First-principles data

Formula, Space group, Theory, Magnetic moment [Bohr magnetons per atom]
Ti3Tc2Tl, P4/mmm, DFT-r2SCAN, 0.00
BaCu₂O₄, "Fmmm, no. 69", r2SCAN+rVV10, 0.00
Sc3MnPd2, Pmmm, DFT-r2SCAN, 0.52
NiMo₁₃S₂₆, "R3, no. 146", HSE06+D3, 0.00